r2SCAN meta-GGA predicts that hexagonal Ti₄GeN₂S [P6̄m2, #187] has a shear modulus μ of 112 GPa, a Young modulus of 279 GPa, a Poisson ratio of 0.25, a crystal density of 5.39 g cm⁻³, a bulk modulus B of 183 GPa and a universal anisotropy of 0.17. r2SCAN+rVV10 gives C36H34N2 [P-1] a distance to the convex hull of 148 meV/atom, an E_coh of 5.11 eV atom⁻¹ and a crystal density of 1.26 g cm⁻³. r2SCAN with HSE06 band edges gives Ga-site Si in cubic In₃GaO₆ [Ia3̄, #206] (remark: further charges may be stable) a transition level ε(0/+1) measured from the VBM of 2.72 eV and a donor ionization energy (0/+1) of 0.02 eV. HSE03 predicts that hexagonal Hf₄N₂AsSb [P6̄m2, #187] has a density of states within about 0.2 eV of the Fermi energy of 0.276 states/eV per atom. r2SCAN meta-GGA gives orthorhombic Hf₃CuC [Cmcm, #63] a width of the hyperbolic region of 0.00 eV and an interband ε2 averaged over 800–2500 nm of 35. r2SCAN+rVV10 gives KAuThTe3 [Cmcm] a calculated smallest direct gap of 1.28 eV and a calculated electronic band gap Eg with SOC included of 1.17 eV. HSE06 hybrid DFT predicts that tetragonal HfSnO₄ [P4̄2₁m, #113] has a calculated energy band gap of 4.46 eV. r2SCAN+D3(BJ)-ATM gives the (010) surface of Sr2ScBiO6 [P21/c] (8.7 Å film) a surface ionisation energy of 6.17 eV. DFT (PBEsol) predicts that rhombohedral Sr₂PtSe [R3̄m, #166] has a θD from the mean sound velocity of 211.0 K. rev-vdW-DF2 predicts that Te2Se [Cmcm] has an average volume per atom of 31.4 Å^3/atom. r2SCAN meta-GGA predicts that tetragonal Hf₂NiRhCu₂Al₂ [P4̄m2, #115] has a 5d-projected electron count per Hf site in the occupied bands of 3.2, a barycentre of the filled part of the Hf 5d band referenced to the Fermi energy of -2.86 eV, a 3d-projected electron count per Ni site in the occupied bands of 8.8, a barycentre of the filled part of the Ni 3d band referenced to the Fermi energy of -2.10 eV, a 4d-projected electron count per Rh site in the occupied bands of 8.4 and a barycentre of the filled part of the Rh 4d band referenced to the Fermi energy of -3.04 eV. r2SCAN meta-GGA predicts that the (010) orthorhombic Ti₃AlO surface [Cmcm, #63] (terminated by 2 Ti over 2 Al) has an E_vac − EF of 3.55 eV.